DFT results

With MS-PBEl, we obtain for LaCu (P63/mmc) a unit-cell volume (Z = 2) of 100.4 Å³ and a volume per atom of 25.11 Å³.
Calculations on Bi<sub>2</sub>SnTe<sub>4</sub> (R-3m) with rev-vdW-DF2 yield a unit-cell volume (hexagonal axes) of 716.0 Å³, a number of formula units Z of 3 and a volume per atom of 34.09 Å³.
With HSEsol, we obtain for vulcanite CuTe (Pmmn) a unit-cell volume of 88.76 Å³, a number of formula units Z of 2 and a volume per atom of 22.19 Å³.
Calculations on cotunnite (PbCl2) (Pnma) with PBEsol yield a unit-cell volume (Z = 4) of 306.6 Å³.
Calculations on RuCoSi<sub>2</sub> (P2<sub>1</sub>) with r²SCAN yield a unit-cell volume (8 atoms) of 96.08 Å³.
Calculations on Al<sub>3</sub>Cu<sub>2</sub>Ir<sub>2</sub> (I4mm) with PET-OMat-S (machine-learned potential) yield a unit-cell volume of 188.3 Å³ and a number of atoms in the cell of 14.
Calculations on AlPTe<sub>2</sub>Se<sub>2</sub> (P1) with WC (remark: doubtful: it relaxed to a cell whose proportions differ from the given one's by over 8%) yield a unit-cell volume (Z = 1) of 172.7 Å³.
With r²SCAN, we obtain for La2RhPd3Sn2 (P3m1) a unit-cell volume of 175.4 Å³, a number of formula units Z of 1 and a volume per atom of 21.92 Å³.
With PBEsol, we obtain for BeRuZrSi (F-43m) a unit-cell volume of 220.0 Å³ and a number of atoms in the cell of 16.
With r²SCAN, we obtain for MgZnNI (R3m) a unit-cell volume (hexagonal axes, 12 atoms) of 205.1 Å³.
Calculations on Sc<sub>2</sub>H<sub>2</sub>IBr<sub>3</sub> (P3m1) with HSE06+D3 yield a unit-cell volume of 166.8 Å³, a number of atoms in the cell of 8 and a volume per atom of 20.85 Å³.
Calculations on CdBe<sub>3</sub>O<sub>4</sub> (I-42m) with PBE yield a unit-cell volume of 143.3 Å³ and a number of formula units Z of 2.